Computed values

ZrTi4Rh5 (P4/mmm)
functional: r2SCAN meta-GGA
σ_abs/V for a small spherical nanoparticle in water at λ = 400–700 nm: 12 μm²/μm³
σ_abs/V for a small spherical nanoparticle in water at λ = 700–1350 nm: 5.9 μm²/μm³

Na2SrZrF8 (I-4)
functional: r2SCAN meta-GGA
Zr quadrupolar coupling constant C_Q (absolute value): 14.2 MHz
frequency of the uppermost Zr NQR line: 4.25 MHz

CaLaPdAg (F-43m)
functional: r2SCAN meta-GGA
reflectance dip wavelength: 450 nm
reflectance at the dip: 37 %

Mg2SeS (P3m1)
functional: r2SCAN meta-GGA
lattice vibrational free energy at 50 K: 40 meV atom⁻¹
lattice vibrational free energy at 100 K: 37 meV atom⁻¹
lattice vibrational free energy at 200 K: 22 meV atom⁻¹
lattice vibrational free energy at 298 K: -3 meV atom⁻¹
lattice vibrational free energy at 600 K: -122 meV atom⁻¹
lattice vibrational free energy at 1000 K: -337 meV atom⁻¹